{"compound": "C10H15N3OS", "space_group": "No. 2", "method": "r2SCAN+rVV10", "elastic constant (C45) [GPa]": 1.4, "elastic constant (C46) [GPa]": -1.0, "elastic constant (C56) [GPa]": -1.5}